Simulation summary

Task: estimate the r²SCAN+rVV10 result for La5Sb3 in P63/mcm.
Answer: fractional change in magnetic moment per fractional change in volume 2.65 and bulk modulus −V(∂P/∂V) 58.1 GPa

Task: estimate the r2SCAN result for MnIr4Al5 in P4/mmm.
Answer: fractional change in magnetic moment per fractional change in volume 1.61 and bulk modulus −V(∂P/∂V) 194 GPa